Compound, Space group, Method, Result
layered perovskite Sr2MoO4, "I4/mmm, no. 139", DFT-PBEsol, unit cell volume (14 atoms) 192.5 Å³
Cd2In3GaO8, "R-3m, no. 166", DFT-PBEsol, unit cell volume (hexagonal axes) 558.7 Å³; number of formula units Z 3